DFT results

## CeNbO4 (space group C2/c)
r2SCAN+U and HSE06 results
strongest IR peak position: 576 cm^-1
integrated molar absorption coefficient of the strongest IR band: 1813 km/mol
total IR intensity: 7270 km/mol
frequency of the highest polar LO mode: 843 cm^-1

## TlErP2Se6 (space group P21)
r2SCAN+rVV10 and r2SCAN results
strongest IR peak position: 426 cm^-1
integrated molar absorption coefficient of the strongest IR band: 321 km/mol
total IR intensity: 1756 km/mol
frequency of the highest polar LO mode: 509 cm^-1